amorphous tin zinc indium germanium oxide (Zn/(Sn+Zn+In+Ge) = 0.39, In/(Sn+Zn+In+Ge) = 0.08, Ge/(Sn+Zn+In+Ge) = 0.06); r2SCAN+rVV10 (remark: a learned potential made the glass); harmonic heat capacity (500 K): 0.481 J/(g K); harmonic heat capacity (600 K): 0.496 J/(g K)
amorphous indium silicon gallium tungsten oxide (Si/(In+Si+Ga+W) = 0.21, Ga/(In+Si+Ga+W) = 0.11, W/(In+Si+Ga+W) = 0.07); r2SCAN+rVV10 (remark: a learned potential made the glass); harmonic heat capacity (100 K): 0.175 J/(g K); harmonic heat capacity (150 K): 0.255 J/(g K); harmonic heat capacity (200 K): 0.317 J/(g K); harmonic heat capacity (250 K): 0.364 J/(g K); harmonic heat capacity (300 K): 0.401 J/(g K); harmonic heat capacity (400 K): 0.449 J/(g K)
amorphous Al56Hf44 oxide; r2SCAN+rVV10 (remark: a learned potential made the glass); harmonic heat capacity (500 K): 0.481 J/(g K); harmonic heat capacity (600 K): 0.503 J/(g K)
amorphous Ge25Si22Se53; r2SCAN+rVV10 (remark: a learned potential made the glass); harmonic heat capacity (100 K): 0.229 J/(g K); harmonic heat capacity (150 K): 0.282 J/(g K); harmonic heat capacity (200 K): 0.313 J/(g K); harmonic heat capacity (250 K): 0.332 J/(g K); harmonic heat capacity (300 K): 0.344 J/(g K); harmonic heat capacity (400 K): 0.357 J/(g K)
amorphous Si56B25P10Li9 oxide; r2SCAN+rVV10 (remark: a learned potential made the glass; the cells have voids); harmonic heat capacity (500 K): 1.05 J/(g K); harmonic heat capacity (600 K): 1.12 J/(g K)
amorphous tin aluminum indium oxide (Al/(Sn+Al+In) = 0.4, In/(Sn+Al+In) = 0.11); r2SCAN+rVV10 (remark: a learned potential made the glass); harmonic heat capacity (100 K): 0.164 J/(g K); harmonic heat capacity (150 K): 0.260 J/(g K); harmonic heat capacity (200 K): 0.339 J/(g K); harmonic heat capacity (250 K): 0.400 J/(g K); harmonic heat capacity (300 K): 0.447 J/(g K); harmonic heat capacity (400 K): 0.509 J/(g K)
a-S-As (24 at.% As, balance S); r2SCAN+rVV10 (remark: a learned potential made the glass); harmonic heat capacity (500 K): 0.563 J/(g K); harmonic heat capacity (600 K): 0.571 J/(g K)
amorphous aluminum hafnium zirconium silicon oxide (Hf/(Al+Hf+Zr+Si) = 0.2, Zr/(Al+Hf+Zr+Si) = 0.19, Si/(Al+Hf+Zr+Si) = 0.14); r2SCAN+rVV10 (remark: a learned potential made the glass); harmonic heat capacity (500 K): 0.600 J/(g K); harmonic heat capacity (600 K): 0.628 J/(g K)
amorphous tantalum titanium oxide (Ti/(Ta+Ti) = 0.48); r2SCAN+rVV10 (remark: a learned potential made the glass); harmonic heat capacity (100 K): 0.154 J/(g K); harmonic heat capacity (150 K): 0.236 J/(g K); harmonic heat capacity (200 K): 0.301 J/(g K); harmonic heat capacity (250 K): 0.351 J/(g K); harmonic heat capacity (300 K): 0.388 J/(g K); harmonic heat capacity (400 K): 0.437 J/(g K)
a-HfSiON (25 at.% Hf, 13.5 at.% Si, 30.8 at.% O and 30.8 at.% N); r2SCAN+rVV10 (remark: a learned potential made the glass); harmonic heat capacity (100 K): 0.118 J/(g K); harmonic heat capacity (150 K): 0.177 J/(g K); harmonic heat capacity (200 K): 0.226 J/(g K); harmonic heat capacity (250 K): 0.266 J/(g K); harmonic heat capacity (300 K): 0.297 J/(g K); harmonic heat capacity (400 K): 0.341 J/(g K)
amorphous lead bismuth barium tellurium oxide (Bi/(Pb+Bi+Ba+Te) = 0.2, Te/(Pb+Bi+Ba+Te) = 0.2, Ba/(Pb+Bi+Ba+Te) = 0.1); r2SCAN+rVV10 (remark: a learned potential made the glass); harmonic heat capacity (100 K): 0.144 J/(g K); harmonic heat capacity (150 K): 0.181 J/(g K); harmonic heat capacity (200 K): 0.207 J/(g K); harmonic heat capacity (250 K): 0.225 J/(g K); harmonic heat capacity (300 K): 0.238 J/(g K); harmonic heat capacity (400 K): 0.253 J/(g K)
a-Te-As (41 at.% As, balance Te); r2SCAN+rVV10 (remark: a learned potential made the glass); harmonic heat capacity (100 K): 0.185 J/(g K); harmonic heat capacity (150 K): 0.209 J/(g K); harmonic heat capacity (200 K): 0.219 J/(g K); harmonic heat capacity (250 K): 0.225 J/(g K); harmonic heat capacity (300 K): 0.228 J/(g K); harmonic heat capacity (400 K): 0.231 J/(g K)
amorphous silicon aluminum calcium oxide (Al/(Si+Al+Ca) = 0.38, Ca/(Si+Al+Ca) = 0.06); r2SCAN+rVV10 (remark: a learned potential made the glass); harmonic heat capacity (100 K): 0.264 J/(g K); harmonic heat capacity (150 K): 0.420 J/(g K); harmonic heat capacity (200 K): 0.552 J/(g K); harmonic heat capacity (250 K): 0.662 J/(g K); harmonic heat capacity (300 K): 0.753 J/(g K); harmonic heat capacity (400 K): 0.887 J/(g K)
a-SiC2.346N0.5 (ρ = 2.732 g/cm³); r2SCAN+rVV10 (remark: a learned potential made the glass); harmonic heat capacity (100 K): 0.153 J/(g K); harmonic heat capacity (150 K): 0.309 J/(g K); harmonic heat capacity (200 K): 0.465 J/(g K); harmonic heat capacity (250 K): 0.607 J/(g K); harmonic heat capacity (300 K): 0.733 J/(g K); harmonic heat capacity (400 K): 0.933 J/(g K)
a-SiBON (22 at.% Si, 18 at.% B, 37.8 at.% O and 22.2 at.% N); r2SCAN+rVV10 (remark: a learned potential made the glass); harmonic heat capacity (500 K): 1.07 J/(g K); harmonic heat capacity (600 K): 1.15 J/(g K)
a-Ge-Se-Te-S (26 at.% Se, 26 at.% Te and 21 at.% S, balance Ge); r2SCAN+rVV10 (remark: a learned potential made the glass); harmonic heat capacity (500 K): 0.304 J/(g K); harmonic heat capacity (600 K): 0.306 J/(g K)